Calculations on tetragonal Tl2TeCl4I2 in I4/m, no. 87 with PBEsol yield a lowest Γ-point phonon frequency excluding acoustic modes (imaginary reported as negative) of 23.47 cm^-1, an ε∞ (isotropic average) of 5.571 and an isotropically averaged refractive index n(λ → ∞) of 2.360.

With SevenNet-l3i5 (machine-learned potential), we obtain for tetragonal hafnium diphosphide in P4/nmm, no. 129 a lowest Γ-point phonon frequency excluding acoustic modes (imaginary reported as negative) of -160.3 cm^-1.

Calculations on tetragonal V2Si in I4/mcm, no. 140 with optPBE-vdW yield a lowest Γ-point phonon frequency excluding acoustic modes (imaginary reported as negative) of 133.8 cm^-1.

Calculations on tetragonal K2SrSnTe4 in I-42m, no. 121 (-0.75% uniaxial strain along [100]) with PBEsol yield a lowest Γ-point phonon frequency excluding acoustic modes (imaginary reported as negative) of 48.74 cm^-1.

With PBEsol, we obtain for tetragonal ScZr3Ge2 in P-4m2, no. 115 a lowest Γ-point phonon frequency excluding acoustic modes (imaginary reported as negative) of 107.4 cm^-1, a basal-plane ρe-ph at 300 K of 49.76 μΩ-cm, a phonon contribution to the c-axis resistivity at 300 K of 102.0 μΩ-cm, a total EPC strength λ of 0.628 and an electron mean free path at 300 K of 2.740 nm.

Calculations on rhombohedral Pb2CdSnSe4 in R3m, no. 160 (+0.8% uniaxial strain along [0001]) with MACE-MPA-0 (machine-learned potential) yield a lowest Γ-point phonon frequency excluding acoustic modes (imaginary reported as negative) of 37.29 cm^-1.

With MACE-MPA-0+D3(BJ) (machine-learned potential), we obtain for Ba3NiO4 in R-3c (-1.2% uniaxial strain along [11-20]) a lowest Γ-point phonon frequency excluding acoustic modes (imaginary reported as negative) of 43.52 cm^-1.

With PET-MAD-S 1.6 (machine-learned potential), we obtain for monoclinic AgZnGaSe3 in Cm, no. 8 a lowest Γ-point phonon frequency excluding acoustic modes (imaginary reported as negative) of 37.03 cm^-1, a Tr(κL)/3 at 300 K of 2.376 W/(m·K) and a Tr(κL)/3 at 300 K with zero isotopic mass variance of 2.398 W/(m·K).

Calculations on rhombohedral MnCr2SnO6 in R3, no. 146 with MACE-MPA-0 (machine-learned potential) yield a lowest Γ-point phonon frequency excluding acoustic modes (imaginary reported as negative) of 145.4 cm^-1.

Calculations on hexagonal NaAcSbH in P-6m2, no. 187 with r²SCAN yield a lowest Γ-point phonon frequency excluding acoustic modes (imaginary reported as negative) of 68.95 cm^-1.

With PET-MAD-S 1.6 (machine-learned potential), we obtain for orthorhombic Cd3PbTe4 in Pmm2, no. 25 a lowest Γ-point phonon frequency excluding acoustic modes (imaginary reported as negative) of 17.42 cm^-1.

Calculations on orthorhombic Ca2Pd2Si in Immm, no. 71 with PBEsol yield a lowest Γ-point phonon frequency excluding acoustic modes (imaginary reported as negative) of 114.9 cm^-1, a total EPC strength λ of 0.404 and an electron mean free path at 300 K of 7.761 nm.